crystal, space group, system, measured, theory, remark, result
Cs3BaPb2Br9, P-3m1, -, -, r2SCAN + SOC, -, SOC-induced valence-band spin splitting 0.00 meV; linear-in-k valence-band spin-splitting parameter 0.00 eV Å; spin splitting ΔCB 0.00 meV; conduction band spin splitting parameter αc 0.00 eV Å
ZrAuIn, Cmcm, -, -, DFT-PBEsol, -, electronic DOS in a window of about ±0.2 eV centered on the Fermi energy 0.447 states/eV per atom; energy per atom referenced to the F-43m structure 70.13 meV atom⁻¹
K3Ta2AsSe11, Cc, on the r2SCAN+rVV10 structure, -, DD-r2SCANH with spin-orbit coupling, -, calculated Eg 2.19 eV
Sc2Ga2SnO8, C2/m, -, -, GW (G₀W₀@r2SCAN), -, "calculated direct gap Eg,dir 5.350 eV"
ZnAl3GeN5, C222_1, -, -, DFT-r2SCAN, -, formation energy -1.08 eV atom⁻¹
Ca2CdO3, Immm, -, -, DFT-r2SCAN, -, electron density-of-states effective mass 0.37 mₑ; effective density of states for electrons at T = 300 K 5.6e+18 per cm³; gap to the next-higher conduction band 3.15 eV; effective mass (holes) 1.6 mₑ; valence band DOS mass 3.6 mₑ; valence-band effective DOS at 300 K 1.7e+20 per cm³
NaVIO6, P312, -, -, DFT-r2SCAN, -, formation energy relative to the convex hull 98 meV atom⁻¹; crystal binding energy relative to isolated atoms 4.07 eV atom⁻¹; theoretical density 4.27 g/cm^3; formation energy with SOC -1.393 eV atom⁻¹
LaMoO4, I41/a, -, -, DFT-r2SCAN, -, formation energy -2.87 eV atom⁻¹
BaPd2Au, R-3m, "(10-10) facet, 6.7 Å film", -, MS-B86bl, doubtful: it includes the strain energy of another functional's geometry, surface energy σ 0.98 J/m^2
zircon (ZrSiO4), -, temperature: 300, "thermal conductivity = 0.0401 W/(cm K) (zircon, single crystal, in the basal plane, 318.7 K, natural crystal with some impurity)", DFT-r2SCAN, -, "largest eigenvalue of κ_lat (r2SCAN, phonon BTE, T = 300 K) 24.15 W/m-K; average LTC at 300 K excluding isotope scattering, from r2SCAN Boltzmann transport calculations 21.94 W/m-K; four-phonon scattering rate of heat-carrying phonons normalized to their total rate at 300 K (Boltzmann equation, r2SCAN functional) 3.6 %; phonon mean-free-path at a normalised accumulated thermal conductivity of 0.5 at 300 K (Peierls–Boltzmann equation, r²SCAN) 55.0 nm; BTE-calculated LTC along the a axis at 300 K using r2SCAN 20.20 W/m-K; b-axis κl at T = 300 K obtained by solving the BTE with the r²SCAN functional 20.20 W/m-K"
BaRu2Ge2, Fddd, "(010) surface, 10.5 Å film", -, DFT-HSE06, -, electron work function 3.81 eV
Mg2La8Ag4ZnCu, P2/m, -, -, DFT-PBEsol, -, mean atomic volume 26.5 Å³ per atom